Calculated properties

Nd2Cu(SO4)2(TeO3)2 [P-1], at T = 300 K
functional: DFT (r2SCAN)
third-order anharmonic force in classically sampled thermal configurations as a percent of the harmonic force: 14